TlCu6S4 (space group I4/mmm) by DFT-r2SCAN -> conventional cell volume (22 atoms) 366.7 Å³
V2GaC (space group P6_3/mmc) by PET-MAD-S 1.6 (machine-learned potential) -> conventional cell volume 94.14 Å³, number of atoms in the cell 8
BaPd2Al2 (space group I4/mmm) by DFT-PBEsol -> conventional cell volume (10 atoms) 215.2 Å³
MgCdZn2O4 (space group Amm2) by DFT (LDA) -> conventional cell volume 210.2 Å³, number of formula units Z 2, volume per atom 13.14 Å³
Ba7Ca16HgBr48 (space group P3) by r2SCAN0 -> conventional cell volume (Z = 1) 2604 Å³, volume per atom 36.16 Å³
Ti4VC2N3 (space group R3m) by DFT-PBEsol -> conventional cell volume (hexagonal axes, Z = 3) 280.9 Å³
Ru4Pd4Ni (space group I4/mmm) by DFT-PBEsol -> conventional cell volume 245.3 Å³, number of atoms in the cell 18, volume per atom 13.63 Å³
TiPdBe (space group Pnma) by DFT-r2SCAN -> conventional cell volume 158.4 Å³, number of formula units Z 4, volume per atom 13.20 Å³
calcium fluoride phosphate (space group P6_3/m) by optB86b-vdW -> conventional cell volume (42 atoms) 522.1 Å³
In2Al4N3As3 (space group Cm) by DFT-PBEsol -> conventional cell volume (Z = 2) 417.6 Å³
LaCuO3 (space group Ama2) by DFT-PBEsol -> conventional cell volume 272.6 Å³, number of formula units Z 4, volume per atom 13.63 Å³
zinc germanium nitride (space group R3m) by vdW-DF-cx -> conventional cell volume (hexagonal axes) 139.3 Å³, number of formula units Z 3, volume per atom 11.61 Å³
alpha-NaFeO2-type NaInO2 (space group R-3m) by DFT (LDA) -> conventional cell volume (hexagonal axes) 143.5 Å³, number of formula units Z 3
rock-salt dysprosium arsenide by revPBE -> conventional cell volume (8 atoms) 201.0 Å³, volume per atom 25.12 Å³
Mg2La3YO8 (space group Amm2) by DFT-PBEsol -> conventional cell volume (Z = 2) 362.5 Å³
molybdenum mononitride (space group P6_3/mmc) by DFT-PBE -> conventional cell volume 81.38 Å³, number of atoms in the cell 8